With DFT (r2SCAN), we obtain for wurtzite magnesium telluride (remark: doubtful: two programs disagree under PBEsol) a linear thermal expansivity along c at 300 K of 3.612 ppm/K.